Task: estimate the r2SCAN+rVV10 result for CsLiMg2Te3 (P2221).
Answer: unit cell volume (14 atoms) 468.0 Å³

Q: What does PET-OMAD-S (machine-learned potential) give for Ni3O2 (R-3m)?
A: The unit cell volume (hexagonal axes) is 162.8 Å³ and the number of formula units Z is 3.

Task: estimate the r2SCAN+D3(BJ) result for Ga2PAs (P4/mmm).
Answer: unit cell volume 70.44 Å³, number of formula units Z 1 and volume per atom 17.61 Å³

Task: estimate the r2SCAN result for A15 W3Si.
Answer: unit cell volume 118.6 Å³, number of formula units Z 2 and volume per atom 14.83 Å³

Q: What does r2SCAN give for Pt5Pd6Mn (Cmmm)?
A: The unit cell volume is 360.2 Å³ and the number of atoms in the cell is 24.

Task: estimate the PET-MAD-S 1.6 (machine-learned potential) result for InGa6P7 (I-4m2).
Answer: unit cell volume (Z = 2) 586.8 Å³

Task: estimate the r2SCAN result for PdTb3Ge3 (C2/m).
Answer: unit cell volume (Z = 4) 601.2 Å³

Task: estimate the r2SCAN result for HgNiPt4 (P4/mmm).
Answer: unit cell volume 91.69 Å³, number of atoms in the cell 6 and volume per atom 15.28 Å³

Task: estimate the r2SCAN+rVV10+SOC result for W2IrPt (P4/mmm).
Answer: unit cell volume 59.76 Å³ and number of formula units Z 1

Q: What does r2SCAN give for HfZrS4 (Pc)?
A: The unit cell volume (12 atoms) is 240.0 Å³.

Task: estimate the r2SCAN result for Mg4CdS3Se2 (R3m).
Answer: unit cell volume (hexagonal axes) 738.3 Å³ and number of formula units Z 3

Task: estimate the PET-OMat-S (machine-learned potential) result for MnFeAs (P-62m).
Answer: unit cell volume (Z = 3) 118.1 Å³

Task: estimate the PBEsol result for Pb6SiGeO2 (P4/mmm).
Answer: unit cell volume (10 atoms) 238.9 Å³

Q: What does r2SCAN+D4 give for W7TiSe8S8 (P3m1)?
A: The unit cell volume is 469.7 Å³, the number of atoms in the cell is 24 and the volume per atom is 19.57 Å³.

Q: What does PBE give for TlCs2I3 (Cmc21)?
A: The unit cell volume is 1651 Å³ and the number of atoms in the cell is 24.

Task: estimate the OFR2 result for Pd3WS3Se2 (Cm).
Answer: unit cell volume 335.9 Å³, number of atoms in the cell 18 and volume per atom 18.66 Å³